Zn2SnGeAs4 in I-4 was studied in r2SCAN + SOC (remark: The undoped crystal's own electrons and holes change the coefficient by 10 μV/K or more up to 10¹⁸ per cm³ at 600 K and up to 10¹⁹ at 900 K, and the second set's often at heavier doping and lower temperature too. Those values, of which some even have their sign reversed, hang on the gap, and on giving electrons and holes the same relaxation time. r2SCAN usually makes a gap too narrow. HSE06 gives these bands a gap of 0.82 eV), where its thermopower S (undoped, a direction, 300 K) equals -506 μV K⁻¹, its thermopower S (undoped, a direction, 600 K) equals -244 μV K⁻¹, its thermopower S (undoped, a direction, 900 K) equals -170 μV K⁻¹, its intrinsic Seebeck coefficient along the c axis at 300 K equals -494 μV K⁻¹, its intrinsic Seebeck coefficient along the c axis at 600 K equals -235 μV K⁻¹ and its intrinsic Seebeck coefficient along the c axis at 900 K equals -152 μV K⁻¹.

Within r2SCAN, SbP4O12 in C2/c is found to have a hull distance of 42 meV per atom, an atomisation energy per atom of 4.99 eV atom⁻¹, a density ρ of 3.49 g/cc and a DFT+SOC formation energy of -2.037 eV atom⁻¹.

Within r2SCAN, the ZrNi3/InGaP2(001) metal-semiconductor junction is found to have a γ_int of 0.22 J/m2.

Ca4PtN in C2/c was studied in r2SCAN, where its formation energy from the elements equals -0.76 eV atom⁻¹.

SrGa2P2 in R-3m was studied in r2SCAN, where its average on-site force constant of Sr equals 86 N/m, its average on-site force constant of Ga equals 130 N/m and its average on-site force constant of P equals 141 N/m.

Within optPBE-vdW, B2 RhAl (-2% biaxial strain parallel to (111)) is found to have an atomic volume of 13.3 Å³/atom.

BaInIO6 in P312 was studied in r2SCAN, where its hull distance equals 0.0 meV per atom, its atomisation energy per atom equals 4.05 eV atom⁻¹, its density ρ equals 5.42 g/cc and its DFT+SOC formation energy equals -1.513 eV atom⁻¹.

Within r2SCAN, N substituting for Si at the Ti5Si3(10-11)/Si(001) interface (at a coverage of 1.69 × 10¹⁴ atoms cm⁻²) (remark: another sort of site lies lower; the contact is strongly strained; an idealized interface; this method failed its lab check) is found to have an interfacial substitutional (Si site) energy offset from the main interface site of 0.00 eV, an energy at the Si site in bulk Ti5Si3 relative to the main interface site of 3.57 eV and an energy difference, bulk interstitial in Ti5Si3 minus principal interface site of -0.74 eV.

Within r2SCAN, LaPd3Sb2 in C2/m is found to have a formation energy from the elements of -0.88 eV atom⁻¹.

Y6SnTe2Se3 in C2/m was studied in r2SCAN+rVV10, where its C44 equals 61.9 GPa, its C55 equals 61.8 GPa, its C66 equals 43.3 GPa, its C15 equals -24.2 GPa, its C25 equals 24.3 GPa and its C35 equals 0.2 GPa.

Ca2Si2AsP3 in C2 was studied in r2SCAN, where its density ρ equals 2.84 g/cc, its E_compound − E_competing phases equals 43 meV per atom and its atomisation energy per atom equals 4.09 eV atom⁻¹.

La2O2Te in I4/mmm was studied in r2SCAN, where its formation energy from the elements equals -3.30 eV atom⁻¹.

Ta4BTe8 in Pbam was studied in r2SCAN+rVV10, where its average on-site force constant of Ta equals 241 N/m, its average on-site force constant of B equals 248 N/m and its average on-site force constant of Te equals 123 N/m.

Within r2SCAN+U, CsBaCrF6 in Imma is found to have a Cr–F nearest-neighbor distance of 1.90 Å, a Ba–F nearest-neighbor distance of 2.51 Å and a Cs–F nearest-neighbor distance of 2.94 Å.

Within r2SCAN, Ir4SiP in P4/mmm is found to have an Ir 5d PDOS per atom integrated over occupied states of 8.0, an occupied Ir 5d band center relative to the Fermi level of -3.10 eV, a Si 3p PDOS per atom integrated over occupied states of 2.8, an occupied Si 3p band center relative to the Fermi level of -5.10 eV, a P 3p PDOS per atom integrated over occupied states of 3.3 and an occupied P 3p band center relative to the Fermi level of -6.42 eV.

Cu(111) on ZnTiO3(0001) (ilmenite structure) was studied in r2SCAN+rVV10 with HSE06 band edges, where its Schottky barrier to the conduction band equals 2.34 eV.